Simulation summary

Cu4Ni2Zr3 [No. 189]
functional: DFT-r2SCAN
rigidity modulus: 48.9 GPa
Young's modulus: 132 GPa
Poisson ratio: 0.35
density: 7.98 g/cm³
B: 150 GPa
AU: 0.33